First-principles data

WMo3Te2Se4S2 in P3m1
functional: r²SCAN+rVV10
colour CIELAB (L*): 72
colour CIELAB (a*): -1
colour CIELAB (b*): -2
colour CIELAB (C*): 2

Ag6Zn6Ga in P6/mmm
functional: DFT (r2SCAN)
colour CIELAB (L*): 89
colour CIELAB (a*): 2
colour CIELAB (b*): 0.00
colour CIELAB (C*): 2

Y5Si2As2 in Cmce
functional: DFT (r2SCAN)
colour CIELAB (L*): 70
colour CIELAB (a*): 2
colour CIELAB (b*): 5
colour CIELAB (C*): 5

BiSb in R3m
functional: r²SCAN+rVV10
colour CIELAB (L*): 91
colour CIELAB (a*): -2
colour CIELAB (b*): -2
colour CIELAB (C*): 2